Formula & Space group & System & Theory & Peak energy of the acceptor's emission [eV] & Defect's classical barrier to capture [eV] \\
\hline
ordered Mg$_{0.75}$Cd$_{0.25}$S & Cmmm, orthorhombic & phosphorus-on-sulfur substitution & r²SCAN+rVV10, against HSE06's band edges & 1.00 & 0.48 \\